Simulation summary

- YMoO3 (Pnma), bands: r2scan: constrained RPA (on r2SCAN's bands without spin) on-site Coulomb repulsion U in the frontier d bands from constrained RPA 2.8 eV, Hund's exchange JH of the frontier d bands from constrained RPA 0.30 eV, U/W (cRPA, frontier d bands) 1.26, interionic electron-transfer cost normalised to the hopping-induced spread of the orbitals 1.84